Simulation summary

Formula, Symmetry, Theory, Result
yttrium silver telluride YAg₃Te₃, #162, r2SCAN+rVV10, volume of the conventional unit cell 382.1 Å³; number of formula units Z 2
InVO4, I41/a, LDA, volume of the conventional unit cell (24 atoms) 255.8 Å³
half-Heusler ZnLiAs, #216, LDA, volume of the conventional unit cell (Z = 4) 194.7 Å³
intermetallic BaPr₃Ni₄, #11, r2SCAN, volume of the conventional unit cell 386.1 Å³; number of atoms in the cell 16; volume per atom 24.13 Å³
gadolinium aluminum hydride GdAlH₆, #166, r2SCAN, volume of the conventional unit cell (hexagonal axes) 206.3 Å³; number of formula units Z 3; volume per atom 8.598 Å³
intermetallic SrCuBi, #109, PET-OMat-S (machine-learned potential), volume of the conventional unit cell 343.3 Å³; number of formula units Z 4; volume per atom 28.61 Å³
manganese ruthenium carbide Mn₆Ru₂C, #139, r2SCAN, volume of the conventional unit cell (18 atoms) 235.1 Å³
Sc2SnO4, Immm, r2SCAN+rVV10, volume of the conventional unit cell (Z = 2) 188.7 Å³
strontium bismuth niobium oxide Sr₂BiNbO₆, #38, PBEsol, volume of the conventional unit cell (Z = 2) 457.3 Å³; volume per atom 22.87 Å³
chalcopyrite FeAgSe₂, -, BEEF-vdW, volume of the conventional unit cell (16 atoms) 401.6 Å³
SrPt2O6, P-31m, r2SCAN, volume of the conventional unit cell (9 atoms) 127.2 Å³
rock-salt SrS, Fm-3m, PBE, volume of the conventional unit cell (8 atoms) 222.1 Å³; volume per atom 27.76 Å³
intermetallic La₁₂MgIn₃, #123, r2SCAN, volume of the conventional unit cell (16 atoms) 528.5 Å³; volume per atom 33.03 Å³
Sn₈S₃Se₄Te, #123, PET-OMat-S (machine-learned potential), volume of the conventional unit cell 438.3 Å³; number of formula units Z 1
hexagonal close-packed Re, -, revTPSS, volume of the conventional unit cell (2 atoms) 29.04 Å³; volume per atom 14.52 Å³
indium gallium molybdenum oxide InGaMo₂O₈, #164, r2SCAN, volume of the conventional unit cell 200.0 Å³; number of formula units Z 1; volume per atom 16.66 Å³
ScGaO3, C2/m, HSE06, volume of the conventional unit cell 268.1 Å³; number of formula units Z 4; volume per atom 13.40 Å³
intermetallic WGa₄, #229, r2SCAN, volume of the conventional unit cell (Z = 2) 199.6 Å³
Sc3AsTe, Pnma, r2SCAN, volume of the conventional unit cell 442.8 Å³; number of atoms in the cell 20
cesium platinum germanide CsPt₂Ge₂, #139, PBE, volume of the conventional unit cell (10 atoms) 261.2 Å³
indium gallium selenide InGa₃Se₄, #156, r2SCAN+rVV10, volume of the conventional unit cell 206.5 Å³; number of atoms in the cell 8
K2NiF4-type Ca2SiO4, I4/mmm, r2SCAN, volume of the conventional unit cell (Z = 2) 148.0 Å³
bismuth zinc oxide Bi₂ZnO₄, #12, r2SCAN+rVV10, volume of the conventional unit cell 414.7 Å³; number of atoms in the cell 28; volume per atom 14.81 Å³
TaNbN2, P-6m2, r2SCAN, volume of the conventional unit cell 42.50 Å³; number of formula units Z 1